With PET-MAD-S 1.6 (machine-learned potential), we obtain for cubic titanium trialuminide (+0.5% biaxial strain in the (001) plane) a lowest zone-center optical phonon frequency (negative if imaginary) of 274.8 1/cm.